silver indium selenide (No. 166) / r2SCAN+D4 / conventional cell volume (hexagonal axes, 12 atoms): 267.0 Å³ / volume per atom: 22.25 Å³
ScCo2CSi (No. 42) / HSE06 / unit cell volume (20 atoms): 218.1 Å³
Hf4Mo (C2/m) / r2SCAN / unit cell volume (Z = 2): 207.7 Å³
AuNiO2 (No. 166) / PBEsol / cell volume (hexagonal axes): 133.8 Å³ / number of atoms in the cell: 12 / volume per atom: 11.15 Å³
CaHf4N6 (Cmcm) / HSE06 / cell volume (Z = 4): 557.0 Å³ / volume per atom: 12.66 Å³
ordered Sn0.25Ge0.75 (No. 160) / r2SCAN / cell volume (hexagonal axes): 310.1 Å³ / number of atoms in the cell: 12
GaAlO3 (R3c) / r2SCANh / cell volume V (hexagonal axes, 30 atoms): 268.8 Å³
SrLa2Zn3Ag3 (No. 189) / PBEsol / unit cell volume: 209.6 Å³ / number of atoms in the cell: 9
Ag4SiGeS6 (No. 8) / SevenNet-l3i5 (machine-learned potential) / unit-cell volume (24 atoms): 539.9 Å³ / volume per atom: 22.49 Å³
Ni7Cu4Si (No. 47) / r2SCAN / unit cell volume: 128.8 Å³ / number of atoms in the cell: 12
Cu2CdGeSeSTe2 (No. 8) / PBEsol / unit-cell volume (16 atoms): 388.3 Å³
MgZn6S7 (No. 160) / r2SCAN / conventional cell volume (hexagonal axes): 839.5 Å³ / number of atoms in the cell: 42
SnS (Pnma) / LDA / cell volume V: 184.3 Å³ / number of formula units Z: 4 / volume per atom: 23.04 Å³
Co3NiGe2Si2 (No. 6) / PBE / volume of the conventional unit cell: 101.5 Å³ / number of atoms in the cell: 8 / volume per atom: 12.69 Å³
Pd6FeAl2 (No. 69) / r2SCAN / unit cell volume (36 atoms): 517.3 Å³ / volume per atom: 14.37 Å³
Ti3Nb4N7 (R-3m) / PBEsol / conventional cell volume (hexagonal axes): 419.7 Å³ / number of atoms in the cell: 42